Compound, Space group, Case, Theory, Remark, Result
Sn₂IrO₆, No. 136, "temperature: 300, mass of: Sn, mass: 72.6", "Boltzmann equation in r²SCAN, with Sn's mass set to 72.6", without scattering by spins, "κl,b (300 K, BTE, r2SCAN, mass substitution on one element) 29.13 W/m-K; c-axis lattice thermal conductivity at 300 K from the Boltzmann transport equation in r2SCAN with the atomic mass of one element altered 40.70 W/m-K"
Y4Rh2Ga, R-3m, -, r²SCAN, -, L* 72; a* (CIELAB colour) 0.00; b* (CIELAB color) 6; CIELAB chroma 6
Cd₄Te₃Se, No. 215, F incorporated on the Te sublattice, r²SCAN+rVV10 with HSE06 band edges, -, trap level Et − Ev (+/-) 1.19 eV; trap depth Ec − Et (+/-) 0.25 eV
Fm-3m HfN(100) on P6/mmm NbB2(10-11), -, -, r²SCAN+rVV10, -, work of separation 2.30 J m⁻²; minimum distance across the interface d_min 2.39 Å; ΔΦ (film relative to the substrate) -2.23 eV